DFT-r2SCAN predicts that La2Ir4Ga3Al (P-4m2, #115) has an energy above hull of 17 meV/atom, a cohesive energy of 5.70 eV/atom, a states at Fermi level of 0.40 per eV per atom, an unenhanced Sommerfeld coefficient of 9.4 mJ/(mol K²), a density of 11.27 g/cm³ and a formation energy with spin-orbit coupling of -0.842 eV/atom.
DFT-r2SCAN gives MnAuZn3 (Cmcm, #63) an energy above hull of 40 meV/atom, a cohesive energy of 2.37 eV/atom, a states at Fermi level of 0.34 per eV per atom, an unenhanced Sommerfeld coefficient of 4.05 mJ/(mol K²), a density of 10.01 g/cm³ and a formation energy with spin-orbit coupling of -0.165 eV/atom.
DFT-r2SCAN gives Fe2Pd8Te (C2/m) an energy above hull of 39 meV/atom, a cohesive energy of 4.21 eV/atom, a states at Fermi level of 0.60 per eV per atom, an unenhanced Sommerfeld coefficient of 15.6 mJ/(mol K²), a density of 10.78 g/cm³ and a formation energy with spin-orbit coupling of -0.167 eV/atom.
DFT-r2SCAN gives W5MoAl2 (P-4m2) an energy above hull of 23 meV/atom, a cohesive energy of 6.69 eV/atom, a states at Fermi level of 0.41 per eV per atom, an unenhanced Sommerfeld coefficient of 7.68 mJ/(mol K²), a density of 14.48 g/cm³ and a formation energy with spin-orbit coupling of -0.094 eV/atom.
DFT-r2SCAN predicts that Ni24Pt5 (I-43m) has an energy above hull of 73 meV/atom, a cohesive energy of 4.82 eV/atom, a states at Fermi level of 1.20 per eV per atom, an unenhanced Sommerfeld coefficient of 81.8 mJ/(mol K²), a density of 11.89 g/cm³ and a formation energy with spin-orbit coupling of 0.015 eV/atom.
DFT-r2SCAN gives ScMgSn2 (I4/mmm, #139) an energy above hull of 104 meV/atom, a cohesive energy of 3.41 eV/atom, a states at Fermi level of 0.57 per eV per atom, an unenhanced Sommerfeld coefficient of 5.40 mJ/(mol K²), a density of 5.63 g/cm³ and a formation energy with spin-orbit coupling of -0.344 eV/atom.
DFT-r2SCAN gives Y2SnGe2 (Cmmm, #65) an energy above hull of 82 meV/atom, a cohesive energy of 4.57 eV/atom, a states at Fermi level of 0.46 per eV per atom, an unenhanced Sommerfeld coefficient of 5.40 mJ/(mol K²), a density of 6.22 g/cm³ and a formation energy with spin-orbit coupling of -0.719 eV/atom.
r2SCAN+rVV10 gives Ca2Ni (C2/m, #12) an energy above hull of 52 meV/atom, a cohesive energy of 3.13 eV/atom, a states at Fermi level of 0.58 per eV per atom, an unenhanced Sommerfeld coefficient of 4.08 mJ/(mol K²) and a density of 2.81 g/cm³.
DFT-r2SCAN gives Ti3IrPdIn3 (P-6) an energy above hull of 12 meV/atom, a cohesive energy of 4.59 eV/atom, a states at Fermi level of 0.54 per eV per atom, an unenhanced Sommerfeld coefficient of 10.16 mJ/(mol K²), a density of 9.11 g/cm³ and a formation energy with spin-orbit coupling of -0.536 eV/atom.
DFT-r2SCAN gives TaRuRhIn (F-43m, #216) an energy above hull of 68 meV/atom, a cohesive energy of 5.94 eV/atom, a states at Fermi level of 0.50 per eV per atom, an unenhanced Sommerfeld coefficient of 4.72 mJ/(mol K²), a density of 12.92 g/cm³ and a formation energy with spin-orbit coupling of -0.421 eV/atom.
DFT-r2SCAN predicts that LuNiGa4 (Cmcm, #63) has an energy above hull of 0.0 meV/atom, a cohesive energy of 3.90 eV/atom, a states at Fermi level of 0.27 per eV per atom, an unenhanced Sommerfeld coefficient of 3.90 mJ/(mol K²) and a density of 8.71 g/cm³.
r2SCAN+U gives MgW4O12 (P1, #1) an energy above hull of 97 meV/atom, a states at Fermi level of 0.09 per eV per atom, an unenhanced Sommerfeld coefficient of 3.7 mJ/(mol K²) and a density of 7.48 g/cm³.